| Formula | Symmetry | Method | Result |
|---|---|---|---|
| CaLa2Cd3 | P4/mmm | r²SCAN+SOC | unit-cell volume 177.8 Å³; number of atoms in the cell 6 |
| TlCaRhI6 | P312, #149 | r²SCAN+D3(BJ)-ATM+SOC | cell volume V 357.6 Å³; number of formula units Z 1 |